Computed values

crystal & space group & method & remark & calculated onset above band gap [eV] & onset of direct absorption at 10 per μm [eV] & direct absorption at 589 nm [per μm] & efficiency of an ideal solar cell 0.5 μm thick by direct absorption [%] \\
\hline
SiP & P-3m1 & r2SCAN+rVV10 shifted to the HSE06 gap & - & 1.61 & 2.91 & 0.00 & 2.7 \\
Pb$_2$TbUS$_6$ & R3 & r2SCAN+rVV10 shifted to the HSE06 gap & 4f levels left out & 0.29 & 2.68 & 0.00 & 11.5 \\
Bi2ScS4Br & C2/m & r2SCAN shifted to the HSE06 gap with spin–orbit coupling & - & 0.16 & 2.47 & 0.77 & 19.0 \\
Zn2Ni3O8 & C2/m & r2SCAN+U shifted to the HSE06 gap & - & 0.31 & 2.76 & 0.00 & 11.2 \\